Computed values

When MgLaAgIn (F-43m) is calculated with PET-MAD-S 1.6 (machine-learned potential), the conventional cell volume is 398.2 Å³ and the number of atoms in the cell is 16.
We ran PBEsol on Ba6In2ON (Fm-3m, No. 225) and found that its conventional cell volume (40 atoms) is 1298 Å³.
We ran PET-MAD-S 1.6 (machine-learned potential) on Al5PAsSb3 (Imm2, No. 44) and found that its conventional cell volume is 523.8 Å³ and its number of formula units Z is 2.
We ran r2SCAN on BaIn2Bi2 (P63/mmc, No. 194) and found that its conventional cell volume (10 atoms) is 381.8 Å³.
When Cd2ZnS2Se (I-4m2, No. 119) is calculated with PBEsol, the conventional cell volume (Z = 2) is 284.5 Å³ and the volume per atom is 23.71 Å³.
We ran r2SCAN+rVV10 on BaCu2O2 (I41/amd, No. 141) and found that its conventional cell volume (20 atoms) is 323.8 Å³.
We ran r2SCAN on NbVRh2 (P4/mmm, No. 123) and found that its conventional cell volume (4 atoms) is 58.40 Å³.
When RbPd2As2 (I4/mmm, No. 139) is calculated with r2SCAN, the conventional cell volume is 242.1 Å³ and the number of formula units Z is 2.
We ran r2SCAN on double perovskite Cs2NaFeCl6 (Fm-3m) and found that its conventional cell volume is 1117 Å³ and its number of atoms in the cell is 40.
We ran HSE06 on ZnGaSnAs3 (Imm2) and found that its conventional cell volume is 296.7 Å³ and its number of atoms in the cell is 12.
We ran PBE on MnNiZn2Te4 (Pmm2, No. 25) (remark: doubtful) and found that its conventional cell volume (8 atoms) is 226.3 Å³ and its volume per atom is 28.29 Å³.
When NbMoN (P4/nmm, No. 129) is calculated with BLYP, the conventional cell volume is 78.51 Å³ and the number of formula units Z is 2.